DFT results

With r2SCAN+rVV10, we obtain for SiAsS [P-1] a zz component of the Si electric-field-gradient tensor in its principal axis system of 1.92 ×10²¹ V/m², a silicon electric field gradient (EFG) asymmetry parameter of 0.58, a zz component of the As electric-field-gradient tensor in its principal axis system of -15.6 ×10²¹ V/m², an arsenic electric field gradient (EFG) asymmetry parameter of 0.90, an absolute value of the nuclear quadrupole coupling constant of arsenic of 117 MHz and an As NQR frequency ν_NQR (highest line) of 66.1 MHz.
With r²SCAN, we obtain for La4Sn [Imma] a zz component of the Sn electric-field-gradient tensor in its principal axis system of -1.74 ×10²¹ V/m² and a tin electric field gradient (EFG) asymmetry parameter of 0.56.
With r2SCAN+U+rVV10, we obtain for Rb2WCl4F2 [C2/m] a zz component of the Cl electric-field-gradient tensor in its principal axis system of 12.7 ×10²¹ V/m², a chlorine electric field gradient (EFG) asymmetry parameter of 0.09, an absolute value of the nuclear quadrupole coupling constant of chlorine of 25.0 MHz, a Cl NQR frequency ν_NQR (highest line) of 12.5 MHz, a zz component of the F electric-field-gradient tensor in its principal axis system of 7.53 ×10²¹ V/m² and a fluorine electric field gradient (EFG) asymmetry parameter of 0.75.
With r²SCAN, we obtain for magnesium hydroxyfluoride [Pnma] a zz component of the F electric-field-gradient tensor in its principal axis system of -3.42 ×10²¹ V/m² and a fluorine electric field gradient (EFG) asymmetry parameter of 0.19.